{"formula": "clinopyroxene zinc metasilicate", "sg": "#15", "xc": "r2SCAN", "mh* (8° from c) [m_0]": 3.1, "hole effective mass along the b axis [m_0]": 3.7, "hole effective mass at 8° from the normal to the bc plane [m_0]": 7.4}
{"formula": "MgHgSe2", "sg": "#115", "xc": "r2SCAN+rVV10", "hole effective mass mh* in the (001) plane [m_0]": 0.77, "hole effective mass along c [m_0]": 1.1}
{"formula": "Ga2TeS2", "sg": "#9", "xc": "r2SCAN+rVV10", "hole eff. mass (7° from [10−1]) [m_0]": 0.42, "hole eff. mass (21° from [101]) [m_0]": 2.0, "hole effective mass along the b axis [m_0]": 3.3}
{"formula": "Na2LiCrBr6", "sg": "#146", "xc": "r2SCAN+U+rVV10", "hole effective mass mh* in the (001) plane [m_0]": 3.1, "hole effective mass along c [m_0]": 48}
{"formula": "BaCuO2Br", "sg": "Cmcm", "xc": "r2SCAN", "hole effective mass along c [m_0]": 1.1, "hole effective mass along the a axis [m_0]": 2.9, "hole effective mass along the b axis [m_0]": 5.0}
{"formula": "Cu3NbSeS3", "sg": "R3m", "xc": "r2SCAN", "hole effective mass mh* in the (001) plane [m_0]": 0.96, "hole effective mass along c [m_0]": 0.95}
{"formula": "TlCuIF2", "sg": "#11", "xc": "r2SCAN", "hole eff. mass (13° from ab-plane normal) [m_0]": 0.46, "hole band mass in a direction inclined at 13° to [100] [m_0]": 2.8, "hole effective mass along the b axis [m_0]": 2.9}
{"formula": "Cu2HfS3", "sg": "#11", "xc": "r2SCAN+rVV10", "hole effective mass along the b axis [m_0]": 0.41, "mh* (3° from c) [m_0]": 43}
{"formula": "C18H32N4O4", "sg": "#2", "xc": "r2SCAN+rVV10", "hole eff. mass (4° from [110]) [m_0]": 4.3, "hole eff. mass (8° from [1−10]) [m_0]": 27}
{"formula": "Sr2LaPaN4", "sg": "#10", "xc": "r2SCAN", "hole eff. mass (6° from [10−1]) [m_0]": 0.41, "hole eff. mass (6° from [101]) [m_0]": 3.2, "hole effective mass along the b axis [m_0]": 4.2}
{"formula": "PtPuBr6", "sg": "#12", "xc": "r2SCAN+rVV10", "mh* along [10−1] [m_0]": 0.67, "mh* along [101] [m_0]": 30}
{"formula": "Ba2PdBr6", "sg": "#14", "xc": "r2SCAN+rVV10", "hole effective mass along the b axis [m_0]": 5.3, "mh* (19° from c) [m_0]": 6.0, "hole effective mass at 19° from the normal to the bc plane [m_0]": 9.3}
{"formula": "C22H13BrO3", "sg": "#2", "xc": "r2SCAN+rVV10", "hole effective mass at 6° from the b axis [m_0]": 4.9, "hole effective mass at 12° from the normal to the bc plane [m_0]": 14}
{"formula": "Li3Cu2FeO6", "sg": "#12", "xc": "r2SCAN+U", "hole effective mass along the b axis [m_0]": 0.82, "hole eff. mass (22° from [101]) [m_0]": 10}
{"formula": "Cs2KGa3F12", "sg": "R-3m", "xc": "r2SCAN", "hole effective mass mh* in the (001) plane [m_0]": 26, "hole effective mass along c [m_0]": 30}
{"formula": "LiBi3O4I2", "sg": "#38", "xc": "r2SCAN", "hole effective mass along the b axis [m_0]": 0.56, "hole effective mass along the a axis [m_0]": 0.67}